Simulation summary

Calculations on intermetallic Fe5Pd7 in P4/mmm with r2SCAN yield a direction-averaged CLTE at room temperature (full QHA with r2SCAN) of 15.1 ppm/K and a degree of cancellation of the positive thermal expansivity contribution by negative-γ phonon modes at room temperature (r2SCAN meta-GGA) of 0.00 %.